## barium lanthanum iron sulfide (BaLa2FeS5) (#140)
r²SCAN results
energy above the convex hull: 1 meV atom⁻¹
cohesive energy: 5.35 eV atom⁻¹
theoretical density: 4.83 g/cc

## radium strontium chloride (RaSr4Cl10) (#166)
r2SCAN+rVV10 results
energy above the convex hull: 21 meV atom⁻¹
cohesive energy: 4.42 eV atom⁻¹
theoretical density: 3.51 g/cc
formation energy E_f calculated with spin–orbit coupling (SOC): -2.919 eV atom⁻¹

## Na2Zn(SeO4)2·2H2O (P-1)
r²SCAN results
energy above the convex hull: 0.0 meV atom⁻¹
cohesive energy: 3.67 eV atom⁻¹
theoretical density: 3.52 g/cc

## C14H12BrF3O2 (P21)
r2SCAN+rVV10 results
energy above the convex hull: 236 meV atom⁻¹
cohesive energy: 4.91 eV atom⁻¹
theoretical density: 1.75 g/cc

## thallium yttrium sulfide (Tl3YS3) (#11)
r2SCAN+rVV10 results
energy above the convex hull: 0.0 meV atom⁻¹
cohesive energy: 4.13 eV atom⁻¹
theoretical density: 6.67 g/cc
formation energy E_f calculated with spin–orbit coupling (SOC): -1.124 eV atom⁻¹

## lanthanum titanium tantalum nitride (La2TiTaN5) (#36)
r²SCAN results
energy above the convex hull: 47 meV atom⁻¹
cohesive energy: 6.52 eV atom⁻¹
theoretical density: 7.72 g/cc
formation energy E_f calculated with spin–orbit coupling (SOC): -1.583 eV atom⁻¹

## gamma-aluminium hydride
r²SCAN results
energy above the convex hull: 15 meV atom⁻¹
cohesive energy: 2.70 eV atom⁻¹
theoretical density: 1.31 g/cc
expt.: AlH3 (R-3c): cohesive energy 2.67 eV per atom; AlH3 (α, R-3c): density 1.477 g/cm³

## radium beryllium nitride (RaBe2N2) (#140)
r²SCAN results
energy above the convex hull: 0.0 meV atom⁻¹
cohesive energy: 4.77 eV atom⁻¹
theoretical density: 6.34 g/cc
formation energy E_f calculated with spin–orbit coupling (SOC): -1.043 eV atom⁻¹

## ordered SrMg0.25Zn0.75 (#25)
r²SCAN results
energy above the convex hull: 37 meV atom⁻¹
cohesive energy: 1.80 eV atom⁻¹
theoretical density: 3.55 g/cc

## AgNH3I (#11)
r2SCAN+rVV10 results
energy above the convex hull: 41 meV atom⁻¹
cohesive energy: 3.10 eV atom⁻¹
theoretical density: 4.52 g/cc
formation energy E_f calculated with spin–orbit coupling (SOC): -0.353 eV atom⁻¹

## rubidium uranium oxide (RbUO3) (#221)
r2SCAN+U results
energy above the convex hull: 0.0 meV atom⁻¹
theoretical density: 7.57 g/cc

## LiInNpCl6 (P-31c)
r2SCAN+rVV10 results
energy above the convex hull: 121 meV atom⁻¹
cohesive energy: 3.81 eV atom⁻¹
theoretical density: 3.64 g/cc
formation energy E_f calculated with spin–orbit coupling (SOC): -1.911 eV atom⁻¹